DFT results

* zinc-blende GaP in F-43m, at 1.5 GPa: vdW-DF2 m_h* (harmonic average over directions) 0.215 m_e; vs observed: GaP (F-43m) at ambient pressure: hole mass = 0.67 m_e (300 K)
* α-LiAlO2 in R-3m: GGA-PBE m_h* (harmonic average over directions) 1.758 m_e
* trigonal Ga₄Se₃S in #156: optB86b-vdW m_h* (harmonic average over directions) 0.242 m_e
* tetragonal CdZn₂S₃ in #119: revPBE m_h* (harmonic average over directions) 0.368 m_e
* CdTe, +1.2% (001) biaxial strain: GGA-PBEsol m_h* (harmonic average over directions) 0.125 m_e, VRH shear modulus G 14.15 GPa, VRH Young's modulus 37.98 GPa, E(ε) − E(0) 1.178 meV atom⁻¹, direction-averaged in-plane stress σ_ip (positive for tension) 0.473 GPa; vs observed: unstrained CdTe (F-43m): shear modulus = 14.2 GPa, Young's modulus = 36.5 GPa (polycrystal, 298 K, hot-pressed Irtran); unstrained CdTe (zincblende, F-43m): hole mass = 0.66 m_e
* tetragonal ScInAl₂N₄ in #99, same cell size and shape as ScGaAl₂N₄: GGA-PBE m_h* (harmonic average over directions) 0.520 m_e
* Bi2ScAlO6 in P4/mmm, at 6 GPa: GGA-PBEsol (remark: doubtful) m_h* (harmonic average over directions) 1.481 m_e
* calcite CaCO₃, under 20 GPa: r²SCAN m_h* (harmonic average over directions) 2.346 m_e
* HfPtSi in F-43m, +2.4% biaxial strain in the (001) plane, other dimensions held: GGA-PBEsol m_h* (harmonic average over directions) 0.396 m_e, E(ε) − E(0) 23.43 meV atom⁻¹, direction-averaged in-plane stress σ_ip (positive for tension) 8.216 GPa
* rhombohedral NaNCO in #160, (0001)-plane biaxial strain: +1.5%, cell clamped out of plane: mBJ m_h* (harmonic average over directions) 3.506 m_e
* trigonal MgZnTe₂ in #156: GGA-PBEsol m_h* (harmonic average over directions) 0.288 m_e, VRH shear modulus G 15.46 GPa, VRH Young's modulus 41.31 GPa, c11 63.63 GPa, c12 31.91 GPa
* defect chalcopyrite ZnGa₂S₄: GGA-PBEsol m_h* (harmonic average over directions) 0.435 m_e, VRH shear modulus G 30.57 GPa, VRH Young's modulus 75.72 GPa, c11 70.93 GPa, c12 33.73 GPa